Simulation summary

[G0W0 from r2SCAN] MgVO₃ (No. 63), start: r²SCAN: fundamental gap from single-shot GW on top of r²SCAN = 3.59 eV, G0W0/r2SCAN lowest spin-allowed direct bandgap = 3.60 eV, exchange splitting of the conduction band minimum from G0W0 on top of r2SCAN = 0.00 eV, VBM spin splitting from G0W0 with an r2SCAN starting point = 0.00 eV